r2SCAN predicts that GeLi₂S₄Zn (Pc, #7) has a mean Bader charge on lithium atoms of 0.89 e, a mean Bader charge on zinc atoms of 0.97 e, a mean Bader charge on germanium atoms of 1.47 e and a mean Bader charge on sulfur atoms of -1.05 e. HSE06 gives Na3UCl7 (P1) a largest magnitude of the magnetisation integrated over one U-centred atomic sphere of 1.87 μB. HSE06 predicts that Ca3Cr2(SeO3)6 (R-3c) has a calculated direct band gap of 4.50 eV. r2SCAN+rVV10 gives cubic LiZn(110) on top of orthorhombic Y₃GaO₆(110) a d_min (film–substrate) of 1.87 Å and an interface dipole barrier of 1.87 eV. PET-OMat-S (machine-learned potential) gives InSc₈ (I4/mmm, #139) an elastic constant C44 of 35.30 GPa, an isotropic Poisson ratio (VRH) of 0.309, a longitudinal sound velocity v_l (polycrystalline) of 4.882 km s⁻¹, an isotropic aggregate V_S of 2.567 km s⁻¹ and a Debye characteristic temperature from elastic data of 295.6 K. HSE06 predicts that CaN₂OW (P1, #1) has a calculated band gap of 3.54 eV. r2SCAN+rVV10 predicts that Fm-3m Ag(111) on P21/m Pt6Si5(001) has a W_sep of 2.46 J m-2, a d_min (film–substrate) of 2.61 Å and a contact potential difference (CPD) of -0.595 eV. r2SCAN gives AlBaSiZn₂ (I4mm, #107) a V_zz at the Si nucleus of 0.59 ×10²¹ V/m² and a Si quadrupolar asymmetry parameter η_Q of 0.00.